DFT results

| crystal | space group | functional | remark | magnetic moment [μB per formula unit] |
|---|---|---|---|---|
| barium iridium rhodium oxide BaIrRhO6 | P-31m | HSE06 | - | 0.07 |
| niobium tungsten telluride NbW2Te3 | P21/m | r2SCAN+rVV10 | - | 0.00 |
| CsAsBr4 | P-1 | r2SCAN+rVV10 | - | 0.00 |
| cesium sodium manganese phosphide CsNaMn4P4 | I4mm | r2SCAN | - | 0.00 |
| La3BiSe3 | P213 | r2SCAN | - | 0.00 |
| Mo3Zn5Al4 | I4/mmm | r2SCAN | - | 0.00 |
| Co6NiGe2Si2 | P3m1 | HSE06 | another spin order may be lower | 8.76 |
| bismuth orthoborate | R3m | r2SCAN | - | 0.00 |
| FeTcF7 | P-1 | r2SCAN+U | - | 0.00 |
| BaSrCrSnO6 | F-43m | MS0 | - | 2.00 |
| NiTe2O6F2 | P-3 | r2SCAN+rVV10 | another spin order may be lower | 2.00 |
| potassium telluride K5Te | Pmmn | r2SCAN | the magnetic order is undecided | 0.39 |
| Heusler SnCo2Sc | - | LDA | other calculations of this phase find no net moment | 1.03 |
| lithium barium actinium telluride LiBaAcTe3 | Cmcm | PBE | - | 0.00 |
| Ac-Hg-Tl-Ga compound Ac2Hg2TlGa5 | P-4m2 | PBEsol | - | 0.00 |
| NbFeCaSrO6 | C2/c | r2SCAN | - | 0.00 |
| Li2CdTiO4 | P2/c | r2SCANh | - | 0.00 |
| La2O2(CO3) | Ama2 | r2SCAN | - | 0.00 |
| potassium sodium molybdenum oxide K3NaMo2O8 | C2/c | r2SCAN | - | 0.00 |
| FeOCl-type titanium nitride iodide | - | HSE06+D3 | - | 0.00 |
| manganese tin fluoride MnSnF6 | Fm-3m | PBEsol | not the ground state | 5.00 |
| yttrium scandium rhodium telluride YScRh2Te2 | P-4m2 | r2SCAN+rVV10 | - | 0.00 |
| vanadium gallium boride V5GaB2 | I4/mcm | r2SCAN | - | 0.00 |
| Ce-Rh compound Ce4Rh3 | I-43d | PBE | - | 2.09 |